r²SCAN predicts that CuPd₄Sb (Cmmm) has a net moment per formula unit of 0.00 μB.